First-principles data

Task: estimate the HSE06+D3(BJ) result for orthorhombic IrSeBr (space group No. 59) (under 1 GPa).
Answer: calculated E_g^dir 0.702 eV

Task: estimate the r²SCAN+SOC result for tetragonal FeRh6Cu (space group No. 123).
Answer: orbital magnetic moment of copper with spins along the a axis 0.004 Bohr magnetons

Task: estimate the HSE06+SOC result for holes in NiRhAs (space group P4/nmm).
Answer: Seebeck coefficient (1e+18 cm⁻³ doping, 300 K) -5 uV/K, Seebeck coefficient (1e+19 cm⁻³ doping, 300 K) -5 uV/K, Seebeck coefficient (1e+20 cm⁻³ doping, 300 K) -5 uV/K and Seebeck coefficient (1e+21 cm⁻³ doping, 300 K) -7 uV/K

Task: estimate the r²SCAN+U with independent particles and r²SCAN+U's gap, at long wavelengths result for rhombohedral Mn3Fe5O12 (space group No. 148) (gap: own, wavelength: 589, thickness: 500).
Answer: index of refraction n(λ → ∞) at the independent-particle level 2.50 and long-wavelength birefringence in the independent-particle approximation 0.105

Q: What does r²SCAN+rVV10 give for non-crystalline (HfO2)0.6(SrO)0.33(TiO2)0.07 (remark: a learned potential made the glass)?
A: The material density is 7.25 g/cc.

Task: estimate the r²SCAN+U result for the vanadium 2p3/2 core state in monoclinic ZrVO4 (space group No. 13).
Answer: binding energy E_B (E_VBM = 0) 516.32 eV

Q: What does r²SCAN give for tetragonal Rh5Pt3 (space group No. 123)?
A: The second-order elastic constant C11 is 464 GPa, the second-order elastic constant C12 is 153 GPa, the second-order elastic constant C13 is 202 GPa, the second-order elastic constant C33 is 384 GPa, the second-order elastic constant C44 is 150 GPa and the second-order elastic constant C66 is 102 GPa.

Task: estimate the r²SCAN+rVV10 shifted to the HSE06 gap result for C16H16N2OS (space group P-1).
Answer: refractive index at 589 nm in a direction 40° from the b axis 1.60, 589 nm refractive index for polarization 42° off the c-axis 2.01 and principal refractive index at 589 nm (38° from a) 2.10

Task: estimate the spin-polarised G0W0@r²SCAN (with r²SCAN+U's spin-orbit coupling added) result for rhombohedral FeV(BO3)2 (space group No. 148) (start: r²SCAN).
Answer: CBM exchange splitting Δ_ex (G₀W₀/r²SCAN + SOC) 1.64 eV and spin-orbit-corrected offset of the lowest empty d level above E_C in single-shot GW starting from r2SCAN 0.00 eV

Task: estimate the rev-vdW-DF2 result for a Se-for-Bi substitution in cubic Y4Sb3Bi (space group No. 221) (1 out of 4) (remark: doubtful: it includes the strain energy of another functional's geometry).
Answer: substitution energy E_sub -1.97 eV

Q: What does HSE06+SOC give for electrons in HfPN3 (space group C2/c)?
A: The Seebeck coefficient (1e+18 cm⁻³ doping, 600 K) is -677 uV/K, the Seebeck coefficient (1e+19 cm⁻³ doping, 600 K) is -479 uV/K, the Seebeck coefficient (1e+20 cm⁻³ doping, 600 K) is -281 uV/K and the Seebeck coefficient (1e+21 cm⁻³ doping, 600 K) is -89 uV/K.

Q: What does PBEsol give for trigonal KMgBiBr6 (space group No. 149) (remark: without LO-TO splitting)?
A: The highest Γ-point phonon frequency is 240 cm-1.

Q: What does PBEsol give for a neutral Pd vacancy (4-fold site) in La2Pd3AgGe4 (space group P-4m2) (30-atom cell, from the pure elements)?
A: The ΔE_f is 1.95 eV.

Task: estimate the r²SCAN+rVV10 result for tetragonal Zn2TeSe (space group No. 122) (at T = 300 K).
Answer: cubic anharmonic force as a percentage of the harmonic force at classical thermal displacements 21, percent 4-phonon contribution to τ⁻¹ of heat-carrying phonons 15 and 100 × κ_C/(κ_P + κ_C) 2

Task: estimate the r²SCAN result for YZr2Si2 (space group P4/mbm).
Answer: mean net atomic charge of Y from Bader analysis 1.28 e, mean net atomic charge of Zr from Bader analysis 1.05 e and mean net atomic charge of Si from Bader analysis -1.69 e

Q: What does r²SCAN+rVV10 give for rhombohedral Zn4TeSe3 (space group No. 160)?
A: The electric field gradient (EFG) V_zz at tellurium nuclei is 10.3 ×10²¹ V/m² and the Te-site field-gradient asymmetry parameter is 0.00.

Task: estimate the r²SCAN+rVV10 result for rhombohedral FrBrCl2 (space group No. 166).
Answer: 4p orbital population per Br atom (occupied states) 4.9, centroid of the occupied Br 4p PDOS (E_VBM = 0) -2.01 eV, 3p orbital population per Cl atom (occupied states) 5.4 and centroid of the occupied Cl 3p PDOS (E_VBM = 0) -1.55 eV

Task: estimate the r²SCAN+rVV10 result for Cm2(C2O4)3·6H2O (space group P-1).
Answer: energy above the convex hull 27 meV per atom, cohesive energy of the solid 5.03 eV per atom, D_calc 3.81 g/cc, M_tot 0.00 μB per formula unit and spin-orbit-corrected formation energy per atom -1.504 eV per atom

Task: estimate the r²SCAN result for tetragonal Sr2MgSn8 (space group No. 123).
Answer: intraband plasma frequency 5.69 eV, root-mean-square Fermi velocity 8.43 ×10⁵ m/s and electrical resistivity times electron MFP 13.9 ×10⁻¹⁶ Ω m²

Q: What does r²SCAN give for orthorhombic Ti3Ga5 (space group No. 63)?
A: The N_3d(E_F) of Ti in states/(eV·Ti atom) is 0.94, the N_4s(E_F) of Ga in states/(eV·Ga atom) is 0.015 and the N_4p(E_F) of Ga in states/(eV·Ga atom) is 0.13.

Task: estimate the r²SCAN+rVV10 result for monoclinic TeF4 (tellurium tetrafluoride) (space group No. 15).
Answer: average Bader volume per Te atom 17.1 Å^3 and average Bader volume per F atom 15.1 Å^3

Q: What does RPA@r²SCAN give for trigonal InSbSe3 (space group No. 156)?
A: The E_form is -0.44 eV per atom.

Task: estimate the r²SCAN result for a (001)-oriented orthorhombic Dy2Tl surface (space group No. 59).
Answer: γ_surf 1.12 J/m^2

Task: estimate the r²SCAN result for hexagonal Be (beryllium) (space group No. 194).
Answer: d_NN(Be–Be) 2.21 Å

Task: estimate the r²SCAN+U result for NiPdNpO6 (space group P-31c).
Answer: abs(m_spin) on Ni (SOC) 1.69 Bohr magnetons, abs(m_spin) on Np (SOC) 0.99 Bohr magnetons and total spin magnetic moment with spin-orbit coupling 2.93 μB per formula unit

Q: What does HSE06 give for trigonal Nb2Ti3Cu4 (space group No. 164) (keeping the Nb2Ti3Mo4 lattice)?
A: The DOS near E_F (about ±0.2 eV) is 0.805 states/eV per atom.

Q: What does PET-MAD-S 1.6 (machine-learned potential) give for cubic PtGaSi (space group No. 216)?
A: The Hill-averaged shear modulus G_H is 21.89 GPa, the Hill-averaged Young's modulus is 62.14 GPa, the elastic stiffness constant C11 is 144.7 GPa, the elastic stiffness constant C12 is 121.1 GPa, the elastic stiffness constant C44 is 33.01 GPa and the Poisson's ratio (Hill) is 0.420.

Q: What does r²SCAN give for orthorhombic Ni2AgCu4 (space group No. 44)?
A: The cell length a is 2.615 Å, the cell parameter along the b axis is 3.470 Å, the c is 18.50 Å, the D_calc is 9.484 g/cc and the average nearest-neighbor distance is 2.498 Å.

Q: What does r²SCAN give for cubic Dy3Ni6Ga2 (space group No. 229)?
A: The Re(ε) at 633 nm is -15 and the ε_2 at 633 nm is 28.

Task: estimate the r²SCAN+U result for triclinic BiCuO(AsO4) (space group No. 2).
Answer: calculated band gap 2.37 eV

Q: What does r²SCAN give for NbV2Sb (space group Ama2)?
A: The second-order elastic constant C44 is 105 GPa, the second-order elastic constant C55 is 70.7 GPa and the second-order elastic constant C66 is 73.9 GPa.

Task: estimate the r²SCAN result for cubic Hf6Os7Al16 (space group No. 225).
Answer: Fermi-level density of states 0.53 per eV per atom